Simulation summary

Crystal, Space group, Functional, Result
WPdPt14, P4/mmm, DFT-r2SCAN, g(EF) 1.25 per eV per atom
Mn4Co3Pt, Pmmm, DFT-r2SCAN, C_abs/V of a small sphere in water (400–700 nm) 10 μm²/μm³; C_abs/V of a small sphere in water (700–1350 nm) 7.9 μm²/μm³
Ti2At3Cl3, P-62m, r2SCAN+rVV10, average electron effective mass 6.70 m_0
BaMn2Si2O7, C2/c, r2SCAN+U, crystallographic density Dx 4.15 g/cm3; E_hull (compound itself excluded from the hull) -5 meV/atom